Calculated properties

GdBiFe2O6 (Pmc21) by PBE+U → unit cell volume 242.0 Å³, number of atoms in the cell 20
zinc-blende AlAs by PBEsol → unit cell volume (8 atoms) 182.7 Å³
trigonal AlBP₂ (P3m1, trigonal) by mBEEF → unit cell volume (Z = 1) 63.27 Å³
orthorhombic Ca₂Cu₃ (Immm, orthorhombic) by r²SCAN → unit cell volume 198.1 Å³, number of formula units Z 2
β-Zn₂V₂O₇ by PBEsol → unit cell volume 264.0 Å³, number of formula units Z 2, volume per atom 12.00 Å³
3R-CuAlO₂ by r²SCAN → unit cell volume (hexagonal axes) 119.2 Å³, number of atoms in the cell 12
tetragonal MgCdCu₂Te₄ (I4̄m2, tetragonal) by r²SCAN → unit cell volume 384.2 Å³, number of formula units Z 2, volume per atom 24.01 Å³
orthorhombic Tm₃B₅O₁₂ (Pmna, orthorhombic) by r²SCAN → unit cell volume 723.2 Å³, number of atoms in the cell 80
trigonal Zn₂GeSe₃ (P3m1, trigonal) by rev-vdW-DF2 → unit cell volume 154.3 Å³, number of formula units Z 1
orthorhombic Al₂BAs₃ (Imm2, orthorhombic) by LDA → unit cell volume (12 atoms) 228.2 Å³
orthorhombic Cu₂NiO₃ (Pmmn, orthorhombic) by r2SCAN+U+rVV10 → unit cell volume (Z = 2) 115.4 Å³
orthorhombic WNi₅Pt₆ (Immm, orthorhombic) by r²SCAN → unit cell volume 322.8 Å³, number of formula units Z 2
monoclinic Tl₄WO₅ (Cc, monoclinic) by r²SCAN → unit cell volume 973.2 Å³, number of formula units Z 4
hexagonal ZrMn₆GaSi₅ (P6̄m2, hexagonal) by PBEsol → unit cell volume 164.2 Å³, number of atoms in the cell 13
trigonal Sc₉B (P3̄m1, trigonal) by r²SCAN → unit cell volume (Z = 2) 452.2 Å³, volume per atom 22.61 Å³
orthorhombic Cr₂Pt₂AgAu₃ (Fmmm, orthorhombic) by HSE06 → unit cell volume (32 atoms) 522.1 Å³
Ga2ScB3P6 (P3m1) by PET-OMAD-S (machine-learned potential) → unit cell volume 189.8 Å³, number of atoms in the cell 12
cubic Rb₂SrMgH₆ (Fm3̄m, cubic) by r²SCAN → unit cell volume 688.0 Å³, number of formula units Z 4
Ag12Re4O16Te3Se (R3) by r²SCAN → unit cell volume (hexagonal axes, Z = 3) 2211 Å³
Pt5Rh3 (I4/mmm) by r²SCAN → unit cell volume (Z = 2) 235.1 Å³
orthorhombic InGaPSb (Pmm2, orthorhombic) by PBE → unit cell volume 112.4 Å³, number of atoms in the cell 4, volume per atom 28.11 Å³
triclinic ScInN₂ (P1̄, triclinic) by PET-MAD-S 1.6 (machine-learned potential) → unit cell volume 191.1 Å³, number of atoms in the cell 16
orthorhombic Fe₃Co₂ (Fmmm, orthorhombic) by r²SCAN → unit cell volume 228.1 Å³, number of atoms in the cell 20, volume per atom 11.40 Å³
monoclinic La₂NiPdO₆ (P2₁/c, monoclinic) by r2SCAN+U → unit cell volume (20 atoms) 246.2 Å³
monoclinic WMoS₂Se₂ (Cm, monoclinic) by PBE+D3(BJ) → unit cell volume 223.8 Å³, number of formula units Z 2, volume per atom 18.65 Å³
trigonal K₂Cd₂PSb (P3m1, trigonal) by PET-MAD-S 1.6 (machine-learned potential) → unit cell volume 208.8 Å³, number of formula units Z 1, volume per atom 34.80 Å³
tetragonal Cd₂SnGeAs₄ (I4̄2m, tetragonal) by PET-MAD-S 1.6 (machine-learned potential) → unit cell volume (16 atoms) 429.1 Å³, volume per atom 26.82 Å³
Sc3AgZn3Si2 (P-62m) by PET-MAD-S 1.6 (machine-learned potential) → unit cell volume 152.1 Å³, number of atoms in the cell 9
Pd6Sn2B (Fm-3m) by r²SCAN → unit cell volume 553.0 Å³, number of atoms in the cell 36
Hf3Hg (R3m) by r²SCAN → unit cell volume (hexagonal axes, 12 atoms) 264.5 Å³, volume per atom 22.04 Å³
hexagonal In₂Sn (P6₃/mmc, hexagonal) by PBEsol → unit cell volume (Z = 2) 156.5 Å³, volume per atom 26.08 Å³
Pb5S2Se2Te (R3m) by PET-OMat-S (machine-learned potential) → unit cell volume (hexagonal axes) 894.1 Å³, number of formula units Z 3